DFT results

r2SCAN meta-GGA run on trigonal Sc3Sb2S [P-3m1, trigonal] finished: magnetic moment = 0.00 Bohr magnetons per atom
r2SCAN meta-GGA run on monoclinic TaNCl [P21/m, monoclinic] finished: magnetic moment = 0.00 Bohr magnetons per atom
DFT (PBE) run on tetragonal LiZnMn2Se4 [I-4, tetragonal] finished: magnetic moment = 0.00 Bohr magnetons per atom
r²SCAN+D4 run on triclinic C2H11P2O2N [P1, triclinic] finished: magnetic moment = 0.00 Bohr magnetons per atom
DFT (PBE) run on tetragonal BaSc3Sb2 [P4/nmm, tetragonal] finished: magnetic moment = 0.00 Bohr magnetons per atom
r2SCAN meta-GGA run on monoclinic NbSe2Cl2 [C2/m, monoclinic] finished: magnetic moment = 0.00 Bohr magnetons per atom
r²SCAN+rVV10 run on orthorhombic BaGdTh2As4 [Imma, orthorhombic] finished: magnetic moment = 0.00 Bohr magnetons per atom
HSE06 hybrid DFT run on monoclinic Pb2HfZrO6 [Cm, monoclinic] finished: magnetic moment = 0.00 Bohr magnetons per atom
r2SCAN meta-GGA run on tetragonal Mg3Ir3Ga2 [P-4m2, tetragonal] finished: magnetic moment = 0.00 Bohr magnetons per atom
r2SCAN meta-GGA run on orthorhombic SrHgGeSe4 [Ama2, orthorhombic] finished: magnetic moment = 0.00 Bohr magnetons per atom
r2SCAN meta-GGA run on rhombohedral La7Pt4As6 [R-3m, rhombohedral] (remark: the magnetic order is undecided) finished: magnetic moment = 0.01 Bohr magnetons per atom
r²SCAN+rVV10 run on CLYC (Cs2LiYCl6) finished: magnetic moment = 0.00 Bohr magnetons per atom
HSE06 hybrid DFT run on InAl(BO3)2 [R-3] finished: magnetic moment = 0.00 Bohr magnetons per atom
r2SCAN meta-GGA run on tetragonal RbCaAs [P4/nmm, tetragonal] finished: magnetic moment = 0.00 Bohr magnetons per atom
DFT (PBE) run on orthorhombic Sc3Co2Ge3 [Cmcm, orthorhombic] finished: magnetic moment = 0.00 Bohr magnetons per atom
r²SCANh run on tetragonal K2MnOF4 [P4/mmm, tetragonal] finished: magnetic moment = 0.00 Bohr magnetons per atom